Calculated properties

Task: estimate the r2SCAN+rVV10 result for monoclinic In4Ca (space group C2/m).
Answer: cell volume V 540.4 Å³ and number of formula units Z 4

Task: estimate the r2SCAN meta-GGA result for HfV47N24 (space group Cm).
Answer: cell volume V 1502 Å³ and number of atoms in the cell 144

Q: What does PET-OMat-S (machine-learned potential) give for monoclinic Sc3YCNS2 (space group C2/m)?
A: The cell volume V is 506.0 Å³ and the number of atoms in the cell is 32.

Q: What does r2SCAN meta-GGA give for orthorhombic ScAg2YO4 (space group Pbcn)?
A: The cell volume V is 482.2 Å³, the number of formula units Z is 4 and the volume per atom is 15.07 Å³.

Q: What does r2SCAN+rVV10 give for monoclinic C8H2ClIN2S2Se2 (space group Pc)?
A: The cell volume V is 591.8 Å³ and the number of formula units Z is 2.

Task: estimate the GGA-PBE result for monoclinic Ga3Al3As4P2 (space group Cm).
Answer: cell volume V (24 atoms) 543.4 Å³

Q: What does r2SCAN+rVV10 give for orthorhombic Bi2SnNa3 (space group Pmma)?
A: The cell volume V (Z = 2) is 323.8 Å³.

Q: What does r2SCAN+rVV10 give for monoclinic TiTeF8 (space group P21/c)?
A: The cell volume V is 550.4 Å³ and the number of formula units Z is 4.